{"compound": "tetragonal Ag16BiMg7O32", "space_group": "I-4", "method": "PBEsol", "unit cell volume [Å³]": 1292, "number of formula units Z": 2}
{"compound": "tetragonal CuInSe2", "space_group": "I-42m", "method": "WC", "conventional cell volume [Å³]": 403.4, "number of atoms in the cell": 16}
{"compound": "rhombohedral Sn3Ge12Si", "space_group": "R3m", "method": "SevenNet-l3i5 (machine-learned potential)", "conventional cell volume (hexagonal axes) [Å³]": 1224, "number of formula units Z": 3, "volume per atom [Å³]": 25.51}
{"compound": "Co4ZnGa3", "space_group": "P4/mmm", "method": "HISS", "unit cell volume (Z = 1) [Å³]": 89.81}